* Dion–Jacobson CsBa$_2$Ta$_3$O$_{10}$: DFT (r2SCAN) total spin moment 0.00 μB/formula unit
* Sr$_3$TiCr$_2$O$_9$ in P-3m1: DFT (r2SCAN) (remark: another spin order may be lower) M$_{tot}$ 1.73 μB per formula unit
* 1T-Li$_2$NiO$_2$: r2SCAN+U total magnetic moment per formula unit 0.00 μB
* cubic antiperovskite Mg$_3$SbN: DFT (r2SCAN) total magnetic moment 0.00 μB/formula unit